crystal, space group, case, method, remark, result
KNaNdTaO5, P4/nmm, "K vacancy, in the growth that favours it most", r2SCAN with HSE06 band edges, further charges may be stable, formation energy with Fermi level at valence band top (charge 0) 1.46 eV; formation energy with Fermi level at valence band top (charge -1) 2.60 eV
monoclinic BiCuO2, P21/m, "carbon-on-oxygen substitution (C_{O}), Wyckoff position 2e (0.8, 0.25, 0.92), at the chemical potential limit most favorable to the defect", r2SCAN+rVV10 with HSE06 band edges, -, formation energy with Fermi level at valence band top (charge -2) 9.02 eV
Ga7AlAs8, F-43m, "As on Al's site, in the growth that favours it most", r2SCAN with HSE06 band edges, further charges may be stable, formation energy with Fermi level at valence band top (charge +2) 0.38 eV; formation energy with Fermi level at valence band top (charge +1) 0.75 eV; formation energy with Fermi level at valence band top (charge 0) 1.58 eV
La2YRhO6, P21/c, "Rh vacancy, in the growth that favours it most", r2SCAN with HSE06 band edges, further charges may be stable, formation energy with Fermi level at valence band top (charge -2) 5.15 eV; formation energy with Fermi level at valence band top (charge -3) 6.01 eV
orthorhombic GaAl4P5, Imm2, "oxygen-on-phosphorus substitution (O_{P}), 4d position, fractional coordinates 0, 0.1, 0.75, optimal growth conditions for forming this defect", r2SCAN with HSE06 band edges, -, formation energy with Fermi level at valence band top (charge +1) 1.02 eV; formation energy with Fermi level at valence band top (charge -1) 4.41 eV
monoclinic Sr3MoO6, P21/c, "antisite molybdenum on the strontium sublattice (Mo_{Sr}), 2a site at x = 0, y = 0, z = 0, growth conditions giving the lowest defect formation energy", r2SCAN with HSE06 band edges, further charges may be stable, formation energy with Fermi level at valence band top (charge +5) -13.71 eV; formation energy with Fermi level at valence band top (charge +4) -12.53 eV; formation energy with Fermi level at valence band top (charge +3) -9.57 eV
tetragonal BaZnAsF, P4/nmm, "lithium-on-zinc substitution (Li_{Zn}), under the most favorable growth conditions for the defect", r2SCAN with HSE06 band edges, -, formation energy with Fermi level at valence band top (charge 0) 0.34 eV; formation energy with Fermi level at valence band top (charge -1) 0.37 eV
LT-TiPtGe, -, "titanium vacancy (V_{Ti}), under the most favorable growth conditions for the defect", r2SCAN with HSE06 band edges, -, formation energy with Fermi level at valence band top (charge +1) 2.27 eV; formation energy with Fermi level at valence band top (charge 0) 2.69 eV; formation energy with Fermi level at valence band top (charge -1) 3.19 eV; formation energy with Fermi level at valence band top (charge -2) 3.78 eV; formation energy with Fermi level at valence band top (charge -3) 4.51 eV; formation energy with Fermi level at valence band top (charge -4) 5.33 eV
triclinic Pb2B2O5, P1, "oxygen vacancy (V_{O}), 1a site at x = 0.9, y = 0.43, z = 0.41, growth conditions giving the lowest defect formation energy", r2SCAN with HSE06 band edges, further charges may be stable, formation energy with Fermi level at valence band top (charge +2) -3.62 eV; formation energy with Fermi level at valence band top (charge +1) -1.07 eV; formation energy with Fermi level at valence band top (charge 0) 1.28 eV; formation energy with Fermi level at valence band top (charge -1) 4.60 eV; formation energy with Fermi level at valence band top (charge -2) 7.91 eV
orthorhombic SrCaSi, Pnma, "antisite strontium on the calcium sublattice (Sr_{Ca}), under the most favorable growth conditions for the defect", r2SCAN with HSE06 band edges, -, formation energy with Fermi level at valence band top (charge 0) 0.06 eV
rhombohedral Ba2MgC6O6N6, R-3, "antisite oxygen on the nitrogen sublattice (O_{N}), assuming phase equilibrium with the bulk decomposition products", r2SCAN with HSE06 band edges, further charges may be stable, formation energy with Fermi level at valence band top (charge 0) 3.13 eV; formation energy with Fermi level at valence band top (charge -1) 7.32 eV; formation energy with Fermi level at valence band top (charge -2) 13.15 eV
B20 RuSi, -, "ruthenium vacancy (V_{Ru}), under the most favorable growth conditions for the defect", r2SCAN with HSE06 band edges, -, formation energy with Fermi level at valence band top (charge 0) 1.40 eV; formation energy with Fermi level at valence band top (charge -1) 1.41 eV; formation energy with Fermi level at valence band top (charge -2) 1.45 eV